DFT results

With r²SCAN+U, we obtain for K2Co3(P2O7)2·2H2O (P21/c) a volume of the conventional unit cell (Z = 2) of 673.4 Å³.